Crystal  Space group  System  Method  Remark  Result
rhombohedral Ca3InZn8  R3m  -  r2SCAN  -  plasma frequency 4.36 eV; rms Fermi velocity 6.23 ×10⁵ m/s; resistivity times mean free path 17.3 ×10⁻¹⁶ Ω m²; lowest plasma frequency 4.27 eV; highest plasma frequency 4.41 eV; resistivity times mean free path along best axis 16.4 ×10⁻¹⁶ Ω m²
hexagonal B2Pt6Y  P6/mmm  -  r2SCAN  -  absorption of a small sphere in water (400 to 700 nm) 17 μm²/μm³; absorption of a small sphere in water (700 to 1350 nm) 6.4 μm²/μm³
VOCl3  Pnma  -  r2SCAN+rVV10  -  field gradient Vzz (V) -4.83 ×10²¹ V/m²; field gradient's asymmetry (V) 0.08; quadrupole coupling size (V) 6.07 MHz; highest NQR line (V) 1.30 MHz; field gradient Vzz (O) -1.46 ×10²¹ V/m²; field gradient's asymmetry (O) 0.07
Ba3Sr2Si2N6  C2/c  -  r2SCAN + SOC  -  undoped conductivity over relaxation time (best conducting, 900 K) 0.00035 ×10¹⁸ per Ω m s; undoped conductivity over relaxation time (third, 900 K) 0.00021 ×10¹⁸ per Ω m s
orthorhombic Ga4IrPdSr2  Amm2  -  r2SCAN  -  mean Bader basin volume (Sr) 19.7 Å³; mean Bader basin volume (Ir) 26.2 Å³; mean Bader basin volume (Pd) 23.3 Å³; mean Bader basin volume (Ga) 21.0 Å³
fluorite-type CuAl2  Fm-3m  -  r2SCAN  -  plasma frequency 8.20 eV; rms Fermi velocity 12.2 ×10⁵ m/s; resistivity times mean free path 9.17 ×10⁻¹⁶ Ω m²
orthorhombic HfN4Y3  Cmmm  -  r2SCAN  -  plasma energy (a) 5.0 eV; plasma energy (b) 4.8 eV; plasma energy (c) 5.0 eV
monoclinic MnTe6Ti2  C2/m  2D sheet, 2 layers  PBEsol+DMFT  -  largest lasting moment of a d shell in the paramagnet 3.234 μB; largest instantaneous moment of a d shell 3.440 μB
orthorhombic Al5MgSc2  Amm2  -  r2SCAN  -  width of hyperbolic range 0.00 eV; mean interband ε2 from 800 to 2500 nm 37
monoclinic CaO12Sr3Ti4  C2  n-type carriers  r2SCAN + SOC  -  highest power factor over relaxation time (300 K) 28 ×10¹⁰ W/(m K² s); highest power factor over relaxation time (600 K) 66 ×10¹⁰ W/(m K² s); highest power factor over relaxation time (900 K) 92 ×10¹⁰ W/(m K² s)
tetragonal Pd8Pt4TaZr3  I4/mmm  -  EAM (force field)  -  elastic constant C11 190.6 GPa; elastic constant C12 190.9 GPa; elastic constant C13 152.9 GPa; elastic constant C33 192.4 GPa; elastic constant C44 39.37 GPa
PdSiTe4  C2/m  -  r2SCAN+rVV10  -  colour CIELAB (L*) 80; colour CIELAB (a*) -2; colour CIELAB (b*) 10; colour CIELAB (C*) 10
tetragonal Ga2NiRh3  P4/mmm  (110)-oriented surface, 8.4 Å film  r2SCAN  -  density of states within about 0.2 eV of the Fermi level 0.539 states/eV per atom; largest spin moment on one atom 1.121 μB
monoclinic Be2LiNaSb2  C2/m  -  PBEsol  -  volume 19.4 Å³/atom
InxAl1−xAs (x = 0.75)/aluminum antimonide heterostructure, (001) orientation, at the in-plane lattice constant of In0.875Al0.125As  -  -  HSE06 + SOC  -  electron barrier from the first layer into the second 0.966 eV; hole barrier from the first layer into the second -0.398 eV; computed first layer's gap 0.766 eV; computed second layer's gap 1.33 eV
TiWNi2Si2  P21/m  at 2.5 GPa  r2SCAN  -  lattice constant a 6.064 Å; lattice constant b 3.609 Å; lattice constant c 6.905 Å; density 8.909 g/cm³; mean distance to the nearest neighbour 2.359 Å; shortest distance from W to its first shell of neighbours 2.550 Å
La2Ti2O5Se2  C2/m  -  HSE06 + SOC  -  undoped Seebeck coefficient (900 K) 274 μV/K
β-MoTe2(001) on a trigonal selenium(10-10) substrate  -  -  r2SCAN+rVV10 with HSE06 band edges  this method failed a lab check: a barrier's change between two metals on one substrate  electron barrier 0.84 eV; hole barrier 0.73 eV
orthorhombic BiCd2O6P  Cmc21  -  HSE06  -  computed band gap 3.98 eV
wurtzite-stannite Ag2HgSe4Sn  -  -  HSE06  -  computed band gap 0.43 eV
monoclinic Ga3Mg3Sc2  Pm  -  r2SCAN  -  permittivity at 633 nm (ε1) -0.87; permittivity at 633 nm (ε2) 24
orthorhombic NbNiPt2  Pmmn  -  r2SCAN  -  interband ε2 (0.5 eV) 38; interband ε2 (0.75 eV) 37; interband ε2 (1 eV) 35; interband ε2 (1.25 eV) 31; interband ε2 (1.5 eV) 31; interband ε2 (2 eV) 35
tetragonal FeZn  P4/mmm  -  r2SCAN  -  bulk modulus 139 GPa
orthorhombic manganese tetraborate  Cmcm  (010)-oriented surface, outermost layer O, subsurface 2 B, Mn, 4 O and 2 O, from the bulk band edges  r2SCAN+U  -  surface ionization energy 6.16 eV
tetragonal Br4CuNa3  I-42m  -  r2SCAN+rVV10  -  energy above hull 127 meV/atom; cohesive energy 2.99 eV/atom; density 3.07 g/cm³
ZnAlMoO4  Cmcm  -  r2SCAN+U  -  electrons per atom (filled shells, Zn 3d) 9.9; band centre from the valence band top (filled shells, Zn 3d) -5.84 eV; electrons per atom (filled shells, Al 3p) 0.7; band centre from the valence band top (filled shells, Al 3p) -5.19 eV; electrons per atom (filled shells, Mo 4d) 4.1; band centre from the valence band top (filled shells, Mo 4d) -2.89 eV
monoclinic HgMg2SeTe3Zn  Pm  -  LDA  -  longitudinal speed of sound in a polycrystal 3.506 km/s; transverse speed of sound in a polycrystal 1.692 km/s; elastic Debye temperature 183.4 K
trigonal MgPd3Sc2  P-3m1  -  r2SCAN  -  permittivity at 633 nm (ε1) -4.3; permittivity at 633 nm (ε2) 4.5
tetragonal HfSSi  P4/nmm  -  PET-MAD-S 1.6 (machine-learned potential)  -  shear modulus (Hill average) 90.10 GPa; Young's modulus (Hill average) 221.3 GPa; elastic constant C11 247.9 GPa; elastic constant C12 89.91 GPa; elastic constant C13 84.02 GPa; elastic constant C33 212.4 GPa
orthorhombic AlCuGaTa  Pmmm  -  HSE12s  -  lowest optical phonon at the zone centre (negative if imaginary) 128.6 cm⁻¹
orthorhombic Ca2PPt8  Amm2  -  r2SCAN  -  energy of formation -0.79 eV/atom
cubic Ga3HoRu  Pm-3m  -  r2SCAN  -  absorption of a small sphere in water (400 to 700 nm) 13 μm²/μm³; absorption of a small sphere in water (700 to 1350 nm) 4.6 μm²/μm³